| crystal | symmetry | theory | remark | result |
|---|---|---|---|---|
| Ca1 Hg3 | Pm-3m, no. 221 | PET-OMat-S (machine-learned potential) | - | volume of the unit cell 104.8 Å³; number of atoms in the cell 4 |
| Sc2HfTl | P4/mmm | r²SCAN | - | volume of the unit cell (4 atoms) 92.25 Å³ |
| Cd4 Na6 O26 S6 | P3, no. 143 | r²SCAN | - | volume of the unit cell 505.3 Å³; number of atoms in the cell 42 |
| Ag1 Zn3 | I4/mmm, no. 139 | HSE03+SOC | - | volume of the unit cell (8 atoms) 123.6 Å³; volume per atom 15.45 Å³ |
| rhombohedral chromium tribromide | - | r2SCAN+rVV10 | - | volume of the unit cell (hexagonal axes) 635.3 Å³; number of formula units Z 6 |
| Bi1 Rh2 Se2 | P2₁/m, no. 11 | r²SCAN | - | volume of the unit cell (Z = 2) 211.5 Å³; volume per atom 21.15 Å³ |
| Pd1 Th1 Y2 | Pnma, no. 62 | r²SCAN | - | volume of the unit cell 457.0 Å³; number of atoms in the cell 16; volume per atom 28.56 Å³ |
| Cd3 Cs2 Nb2 S9 | P1, no. 1 | r²SCAN | - | volume of the unit cell (16 atoms) 471.8 Å³ |
| Mg2 Se2 Te3 Zn3 | R3m, no. 160 | PET-MAD-S 1.6 (machine-learned potential) | - | volume of the unit cell (hexagonal axes, 30 atoms) 836.8 Å³; volume per atom 27.89 Å³ |
| Cu1 Ge1 Pd1 Rh1 | F-43m, no. 216 | r²SCAN | - | volume of the unit cell 215.0 Å³; number of atoms in the cell 16 |
| Pb6CdSe7 | R-3m | MACE-MPA-0 (machine-learned potential) | - | volume of the unit cell (hexagonal axes, 42 atoms) 1224 Å³ |
| vanadium oxydifluoride (VOF₂) | Imm2, no. 44 | BEEF-vdW | - | volume of the unit cell 105.4 Å³; number of atoms in the cell 8; volume per atom 13.18 Å³ |
| Li2 Te4 Th1 Zn1 | P2/m, no. 10 | SCAN+rVV10 | - | volume of the unit cell (Z = 1) 222.7 Å³; volume per atom 27.83 Å³ |
| CuCoCl3Br | P1 | GGA-PBEsol | doubtful | volume of the unit cell (Z = 1) 151.7 Å³; volume per atom 25.29 Å³ |
| Ni2 Pb1 Sc1 | Fm-3m, no. 225 | rMS-RPBEl | - | volume of the unit cell 253.9 Å³; number of atoms in the cell 16 |
| Br4 Cl1 Ga2 I1 | Cm, no. 8 | r2SCAN+rVV10 | - | volume of the unit cell 451.1 Å³; number of formula units Z 2 |
| lutetium tantalate (LuTaO₄) | P-4m2, no. 115 | LAK | - | volume of the unit cell 67.98 Å³; number of atoms in the cell 6 |
| Ge1 Li2 Pb1 Se4 | I-4, no. 82 | SevenNet-0+D3(BJ) (machine-learned potential) | - | volume of the unit cell 426.0 Å³; number of formula units Z 2 |
| Li1 Lu1 N4 O12 | I-4, no. 82 | HSE | - | volume of the unit cell 1029 Å³; number of atoms in the cell 36 |
| PdAu4 | Immm | GGA-PBEsol | - | volume of the unit cell (Z = 2) 164.7 Å³; volume per atom 16.47 Å³ |
| Ba3MgTa2S9 | P-3m1 | GGA-PBEsol | - | volume of the unit cell 344.3 Å³; number of formula units Z 1; volume per atom 22.95 Å³ |
| calcium oxide (CaO) | P6₃/mmc, no. 194 | PET-OMAD-S (machine-learned potential) | - | volume of the unit cell (4 atoms) 64.26 Å³; volume per atom 16.06 Å³ |
| hcp zirconium | - | GGA-PBEsol | - | volume of the unit cell (2 atoms) 44.91 Å³ |
| Pb1 Si9 | I-4, no. 82 | r²SCAN | - | volume of the unit cell (Z = 2) 431.6 Å³ |